erbium rhodium silicide (Er2Rh3Si) (space group R-3m) | r²SCAN | maximum phonon wavenumber 379 cm^-1 | average phonon frequency 152 cm^-1 | Θ_D from the first moment of the phonon DOS 291 K | width of the largest phonon bandgap 79 cm^-1 | vibrational energy at 0 K 28.2 meV per atom | specific heat at constant volume at 298 K 0.211 J g⁻¹ K⁻¹
Ca2CrNbO6 (space group P21/c) | r2SCAN+U | maximum phonon wavenumber 805 cm^-1 | average phonon frequency 357 cm^-1 | Θ_D from the first moment of the phonon DOS 684 K | width of the largest phonon bandgap 130 cm^-1 | vibrational energy at 0 K 66.4 meV per atom | specific heat at constant volume at 298 K 0.599 J g⁻¹ K⁻¹
Cu2Ge3O8 (space group C2/m) | r²SCAN | maximum phonon wavenumber 750 cm^-1 | average phonon frequency 400 cm^-1 | Θ_D from the first moment of the phonon DOS 768 K | width of the largest phonon bandgap 0 cm^-1 | vibrational energy at 0 K 74.5 meV per atom | specific heat at constant volume at 298 K 0.496 J g⁻¹ K⁻¹
Cu2MgGeTe4 (space group I-42m) | r2SCAN+rVV10 | maximum phonon wavenumber 274 cm^-1 | frequency of the highest longitudinal optical (LO) mode at the Γ point 274 cm^-1 | average phonon frequency 138 cm^-1 | Θ_D from the first moment of the phonon DOS 264 K | width of the largest phonon bandgap 33 cm^-1 | vibrational energy at 0 K 25.6 meV per atom
BeCdSn2As4 (space group I-4) | r2SCAN+rVV10 | maximum phonon wavenumber 488 cm^-1 | frequency of the highest longitudinal optical (LO) mode at the Γ point 488 cm^-1 | average phonon frequency 187 cm^-1 | Θ_D from the first moment of the phonon DOS 359 K | width of the largest phonon bandgap 199 cm^-1 | vibrational energy at 0 K 34.8 meV per atom
NiAs-type LaI | r2SCAN+rVV10 (remark: may be too low, without LO-TO splitting) | maximum phonon wavenumber 139 cm^-1
Sc3AsTe3 (space group P2_1/m) | r2SCAN+rVV10 (remark: may be too low, without LO-TO splitting) | maximum phonon wavenumber 274 cm^-1
niobium fluoride (Nb2F5) (space group Im-3m) | r²SCAN | maximum phonon wavenumber 615 cm^-1 | average phonon frequency 298 cm^-1 | Θ_D from the first moment of the phonon DOS 571 K | width of the largest phonon bandgap 49 cm^-1 | vibrational energy at 0 K 55.4 meV per atom | specific heat at constant volume at 298 K 0.513 J g⁻¹ K⁻¹
ordered Sn0.5Ge0.5Se (space group Pmn2_1) | r2SCAN+rVV10 | maximum phonon wavenumber 231 cm^-1 | frequency of the highest longitudinal optical (LO) mode at the Γ point 231 cm^-1 | average phonon frequency 119 cm^-1 | Θ_D from the first moment of the phonon DOS 229 K | width of the largest phonon bandgap 12 cm^-1 | vibrational energy at 0 K 22.2 meV per atom
cobalt vanadium oxide (CoV5O12) (space group P1) | r2SCAN+U | maximum phonon wavenumber 971 cm^-1 | frequency of the highest longitudinal optical (LO) mode at the Γ point 953 cm^-1 | average phonon frequency 387 cm^-1 | Θ_D from the first moment of the phonon DOS 743 K | width of the largest phonon bandgap 69 cm^-1 | vibrational energy at 0 K 72.0 meV per atom
silver chromium tantalum sulfide (Ag2Cr3TaS8) (space group R-3m) | r²SCAN (remark: has imaginary modes; may be too low, without LO-TO splitting) | maximum phonon wavenumber 401 cm^-1
Ba4YMn3O12 (space group R-3m) | r2SCAN+U (remark: may be too low, without LO-TO splitting) | maximum phonon wavenumber 750 cm^-1